Calculated properties

[r²SCAN] La4SiO8 [C2/m]: avg. 1NN shell distance (La site) = 2.473 angstrom